Simulation summary

Q: What does r2SCAN+rVV10 give for AuIn5Te8 in C2 (at 600 K)?
A: The median free path (heat carriers) is 15 nm, the median speed (heat carriers) is 1.3 km/s and the median lifetime (heat carriers) is 8.8 ps.

Q: What does r2SCAN+rVV10 give for indium oxybromide in Pmmn (temperature: 300 K)?
A: The median free path (heat carriers) is 14 nm, the median speed (heat carriers) is 2.2 km/s and the median lifetime (heat carriers) is 7.8 ps.

Q: What does r2SCAN+U give for Cr2TiO5 in Cmcm (at 600 K)?
A: The median free path (heat carriers) is 45 nm, the median speed (heat carriers) is 4.2 km/s and the median lifetime (heat carriers) is 8.4 ps.

Q: What does r2SCAN+U give for SrZnMn(PO4)2 in P-1 (at 600 K)?
A: The median free path (heat carriers) is 9.8 nm, the median speed (heat carriers) is 2.8 km/s and the median lifetime (heat carriers) is 3.2 ps.

Task: estimate the r2SCAN result for SrAgAs in P63/mmc (at 300 K).
Answer: median free path (heat carriers) 16 nm, median speed (heat carriers) 2.0 km/s and median lifetime (heat carriers) 9.3 ps

Task: estimate the r2SCAN+U result for Mg$_2$CoV$_2$O$_8$ in Cmce (temperature: 300 K).
Answer: median free path (heat carriers) 47 nm, median speed (heat carriers) 3.8 km/s and median lifetime (heat carriers) 12 ps

Q: What does r2SCAN+rVV10 give for MgHgTe$_2$ in P$\bar{4}$m2 (temperature: 300 K)?
A: The median free path (heat carriers) is 11 nm, the median speed (heat carriers) is 1.5 km/s and the median lifetime (heat carriers) is 8.7 ps.

Q: What does r2SCAN give for BaCrS$_2$ in P4/nmm (temperature: 300 K)?
A: The median free path (heat carriers) is 13 nm, the median speed (heat carriers) is 2.0 km/s and the median lifetime (heat carriers) is 6.5 ps.

Q: What does r2SCAN+U give for CaFeF$_4$ in C2/c (temperature: 300 K)?
A: The median free path (heat carriers) is 9.3 nm, the median speed (heat carriers) is 2.7 km/s and the median lifetime (heat carriers) is 3.1 ps.

Q: What does r2SCAN+rVV10 give for CsYSe$_4$ in P4/nbm (temperature: 600 K)?
A: The median free path (heat carriers) is 10 nm, the median speed (heat carriers) is 2.0 km/s and the median lifetime (heat carriers) is 5.1 ps.

Task: estimate the r2SCAN+rVV10 result for GaS$_2$ in P$\bar{1}$ (temperature: 300 K).
Answer: median free path (heat carriers) 30 nm, median speed (heat carriers) 2.5 km/s and median lifetime (heat carriers) 12 ps

Task: estimate the r2SCAN+rVV10 result for NaCl-type calcium telluride (temperature: 600 K).
Answer: median free path (heat carriers) 22 nm, median speed (heat carriers) 2.1 km/s and median lifetime (heat carriers) 11 ps

Q: What does r2SCAN+rVV10 give for fibrous red phosphorus (temperature: 300 K)?
A: The median free path (heat carriers) is 37 nm, the median speed (heat carriers) is 2.9 km/s and the median lifetime (heat carriers) is 12 ps.

Task: estimate the r2SCAN result for Bi3Al5O12 in Ia-3d (at 300 K).
Answer: median free path (heat carriers) 19 nm, median speed (heat carriers) 2.9 km/s and median lifetime (heat carriers) 7.6 ps

Q: What does r2SCAN give for Cd$_2$OSe in Pnma (temperature: 300 K)?
A: The median free path (heat carriers) is 4.7 nm, the median speed (heat carriers) is 1.5 km/s and the median lifetime (heat carriers) is 3.4 ps.

Task: estimate the r2SCAN result for Ca2GeO4 in P21/c (at 300 K).
Answer: median free path (heat carriers) 9.0 nm, median speed (heat carriers) 3.0 km/s and median lifetime (heat carriers) 2.4 ps